| Crystal | Symmetry | Functional | Result |
|---|---|---|---|
| MnSc2S4 | C2/m, #12 | r2SCAN+SOC | magnetic anisotropy energy 0.057 meV per magnetic atom |
| ScHf3Co4 | Pmmm, #47 | r2SCAN+SOC | magnetic anisotropy energy 0.010 meV per magnetic atom; spin magnetisation 0.29 T |
| PbVI4 | C2/m, #12 | r2SCAN+SOC | magnetic anisotropy energy 0.024 meV per magnetic atom; spin magnetisation 0.15 T |
| La2VAgN | P4/mmm, #123 | r2SCAN+SOC | magnetic anisotropy energy 0.25 meV per magnetic atom; magnetic anisotropy field 3.8 T; magnetic hardness parameter 2.79; bound on the energy product 12 kJ/m³; spin magnetisation 0.24 T |
| Ac3Al2CrO9 | P-3m1 | r2SCAN+SOC | magnetic anisotropy energy 0.0048 meV per magnetic atom |